We ran r2SCAN on LaSc₈ in I4/mmm and found that its heat of formation is 0.10 eV per atom. When Ti4Cu2O in Fd-3m is calculated with LDA (remark: doubtful: it includes the strain energy of another functional's geometry), the heat of formation is -1.02 eV per atom. We ran r²SCAN+rVV10 on C₁₄H₁₃ClN₂PdS in P-1 and found that its heat of formation is -0.01 eV per atom. When Ga2SnTe in I-42d is calculated with HSE06, the heat of formation is -0.20 eV per atom. When Sr₆Ca₅ in Immm is calculated with r2SCAN, the heat of formation is 0.08 eV per atom. When HoCr₂Al₂₀ in Fd-3m is calculated with r2SCAN, the heat of formation is -0.14 eV per atom. We ran r2SCAN on Ti2ZrMoC4 in Pmmm and found that its heat of formation is -0.77 eV per atom. When Ni₄PtCu₁₅ in P4/mmm is calculated with r2SCAN, the heat of formation is 0.00 eV per atom.